the study of a defect in DD-RSH-CAM (on r²SCAN's structures) gives a magnesium antisite on the zinc site in Mg5ZnO6 (C2/m) a defect's donor level by DD-RSH-CAM, below the conduction-band bottom of 6.83 eV and a defect's deepest level by DD-RSH-CAM, from the nearer band edge of 0.61 eV.